Computed values

HSE predicts that RbK2Mg2Cl7 (space group I4/mmm) has a calculated band gap Eg of 6.18 eV.